DFT results

At the r²SCAN level, Ca2GaSi (space group Amm2) shows a stiffness coefficient c11 of 120 GPa, a stiffness coefficient c12 of 22.0 GPa, a stiffness coefficient c13 of 23.4 GPa, a stiffness coefficient c22 of 90.8 GPa, a stiffness coefficient c23 of 24.0 GPa and a stiffness coefficient c33 of 95.3 GPa.
At the r2SCAN+rVV10 level, C₈H₅N₄NaO₄ (space group P1̄) shows a stiffness coefficient c45 of 0.7 GPa, a stiffness coefficient c46 of -4.6 GPa and a stiffness coefficient c56 of -1.8 GPa.
According to r²SCAN, Ca₈Sn₂Ge (space group C2/m) has a stiffness coefficient c11 of 34.4 GPa, a stiffness coefficient c12 of 24.4 GPa, a stiffness coefficient c13 of 20.2 GPa, a stiffness coefficient c22 of 63.8 GPa, a stiffness coefficient c23 of 19.9 GPa and a stiffness coefficient c33 of 42.5 GPa.
At the r²SCAN level, Bi₁₀Mo₃O₂₄ (space group C2) shows a stiffness coefficient c11 of 126 GPa, a stiffness coefficient c12 of 36.5 GPa, a stiffness coefficient c13 of 45.3 GPa, a stiffness coefficient c22 of 104 GPa, a stiffness coefficient c23 of 39.6 GPa and a stiffness coefficient c33 of 88.9 GPa.